## intermetallic VNi<sub>12</sub>Sn<sub>3</sub> [P4/mmm]
r²SCAN results
electric field gradient (EFG) V<sub>zz</sub> at vanadium nuclei: 1.33 ×10²¹ V/m²
asymmetry parameter of the electric field gradient at V: 0.00
absolute value of the nuclear quadrupole coupling constant of vanadium: 1.67 MHz
highest pure quadrupole resonance frequency of vanadium: 0.359 MHz

## hafnium nickel aluminum silicide Hf<sub>3</sub>NiAl<sub>3</sub>Si<sub>2</sub> [P-62m]
r²SCAN results
electric field gradient (EFG) V<sub>zz</sub> at hafnium nuclei: 3.32 ×10²¹ V/m²
asymmetry parameter of the electric field gradient at Hf: 0.43
absolute value of the nuclear quadrupole coupling constant of hafnium: 271 MHz
highest pure quadrupole resonance frequency of hafnium: 56.9 MHz
electric field gradient (EFG) V<sub>zz</sub> at nickel nuclei: -3.36 ×10²¹ V/m²
asymmetry parameter of the electric field gradient at Ni: 0.00

## AgBiSn2Te4 [P2/m]
r2SCAN+rVV10 results
electric field gradient (EFG) V<sub>zz</sub> at silver nuclei: 0.31 ×10²¹ V/m²
asymmetry parameter of the electric field gradient at Ag: 0.08
electric field gradient (EFG) V<sub>zz</sub> at bismuth nuclei: -3.75 ×10²¹ V/m²
asymmetry parameter of the electric field gradient at Bi: 0.09
absolute value of the nuclear quadrupole coupling constant of bismuth: 38.2 MHz
highest pure quadrupole resonance frequency of bismuth: 6.37 MHz

## Ti6GaC [R-3]
r²SCAN results
electric field gradient (EFG) V<sub>zz</sub> at titanium nuclei: -5.15 ×10²¹ V/m²
asymmetry parameter of the electric field gradient at Ti: 0.35
absolute value of the nuclear quadrupole coupling constant of titanium: 30.8 MHz
highest pure quadrupole resonance frequency of titanium: 6.51 MHz
electric field gradient (EFG) V<sub>zz</sub> at gallium nuclei: 2.09 ×10²¹ V/m²
asymmetry parameter of the electric field gradient at Ga: 0.00

## intermetallic Ca<sub>3</sub>Ni<sub>2</sub>Sn<sub>7</sub> [Cmmm]
r²SCAN results
electric field gradient (EFG) V<sub>zz</sub> at nickel nuclei: -1.43 ×10²¹ V/m²
asymmetry parameter of the electric field gradient at Ni: 0.37
absolute value of the nuclear quadrupole coupling constant of nickel: 5.60 MHz
highest pure quadrupole resonance frequency of nickel: 2.86 MHz

## intermetallic BaSrMgAg [Amm2]
r²SCAN results
electric field gradient (EFG) V<sub>zz</sub> at silver nuclei: 5.65 ×10²¹ V/m²
asymmetry parameter of the electric field gradient at Ag: 0.23

## Y3Mg3RhAu2 [P-62m]
r²SCAN results
electric field gradient (EFG) V<sub>zz</sub> at yttrium nuclei: -1.94 ×10²¹ V/m²
electric field gradient (EFG) V<sub>zz</sub> at magnesium nuclei: 0.79 ×10²¹ V/m²
asymmetry parameter of the electric field gradient at Mg: 0.38
absolute value of the nuclear quadrupole coupling constant of magnesium: 3.82 MHz
highest pure quadrupole resonance frequency of magnesium: 1.12 MHz

## C14H14ClNO2S [P-1]
r2SCAN+rVV10 results
electric field gradient (EFG) V<sub>zz</sub> at nitrogen nuclei: -9.66 ×10²¹ V/m²
asymmetry parameter of the electric field gradient at N: 0.33
absolute value of the nuclear quadrupole coupling constant of nitrogen: 4.77 MHz
highest pure quadrupole resonance frequency of nitrogen: 3.97 MHz
electric field gradient (EFG) V<sub>zz</sub> at sulfur nuclei: 3.57 ×10²¹ V/m²
asymmetry parameter of the electric field gradient at S: 0.26

## intermetallic MoIr<sub>2</sub> [Cmcm]
r²SCAN results
electric field gradient (EFG) V<sub>zz</sub> at molybdenum nuclei: -2.89 ×10²¹ V/m²
asymmetry parameter of the electric field gradient at Mo: 0.90
absolute value of the nuclear quadrupole coupling constant of molybdenum: 1.54 MHz
highest pure quadrupole resonance frequency of molybdenum: 0.413 MHz

## europium tin sulfide Eu<sub>2</sub>SnS<sub>4</sub> [Pbam]
r2SCAN+rVV10 results
electric field gradient (EFG) V<sub>zz</sub> at europium nuclei: -8.55 ×10²¹ V/m²
asymmetry parameter of the electric field gradient at Eu: 0.36
absolute value of the nuclear quadrupole coupling constant of europium: 187 MHz
highest pure quadrupole resonance frequency of europium: 54.7 MHz
electric field gradient (EFG) V<sub>zz</sub> at tin nuclei: -10.4 ×10²¹ V/m²
asymmetry parameter of the electric field gradient at Sn: 0.31

## Tl<sub>2</sub>Cu<sub>3</sub>Se<sub>6</sub>O<sub>18</sub> [P-1]
r2SCAN+U results
electric field gradient (EFG) V<sub>zz</sub> at thallium nuclei: -21.9 ×10²¹ V/m²
asymmetry parameter of the electric field gradient at Tl: 0.16

## Ru2CuZn [P4mm]
r²SCAN results
electric field gradient (EFG) V<sub>zz</sub> at copper nuclei: 1.36 ×10²¹ V/m²
asymmetry parameter of the electric field gradient at Cu: 0.00
absolute value of the nuclear quadrupole coupling constant of copper: 7.22 MHz
highest pure quadrupole resonance frequency of copper: 3.61 MHz
electric field gradient (EFG) V<sub>zz</sub> at zinc nuclei: -0.46 ×10²¹ V/m²
asymmetry parameter of the electric field gradient at Zn: 0.00